First-principles data

Calculations on Au₅Pd (P4/mmm, tetragonal) with DFT-PBEsol yield an average volume per atom of 16.6 A^3/atom.
Calculations on Ta₅NbRe₄ (P4/mmm, tetragonal) with DFT-r2SCAN yield an average volume per atom of 16.5 A^3/atom.